B1 KF(100) covered by B1 LiF(100) | r²SCAN+rVV10 | work of separation W_sep 0.281 J/m^2 | smallest cross-interface atomic separation 1.96 Å | interface dipole barrier 0.917 eV
trigonal As2Cl3La4 (P-3m1, #164) | r²SCAN+rVV10 | arsenic electric field gradient (V_zz) 1.54 ×10²¹ V/m² | quadrupole asymmetry parameter for arsenic 0.00 | magnitude of C_Q(As) 11.6 MHz | highest pure quadrupole resonance frequency of arsenic 5.80 MHz
monoclinic MnSe4Te (C2/m, #12) | r²SCAN+rVV10 | shortest Mn–Se bond length 2.52 Å | shortest Te–Se bond length 2.77 Å
tetragonal Al2GaN3 (I-4m2, #119), P = 1.5 GPa | PBEsol | lowest q = 0 optical phonon frequency ν_opt (minus sign if imaginary) 210.8 cm-1 | average κ_L at 300 K 124.1 W/m·K | lattice thermal conductivity perpendicular to the c axis at 300 K 148.7 W/m·K | orientation-averaged phonon thermal conductivity at 300 K for isotopically pure material 130.0 W/m·K